* V6RuMo (P4/mmm): LAK unit cell volume 112.3 Å³, number of formula units Z 1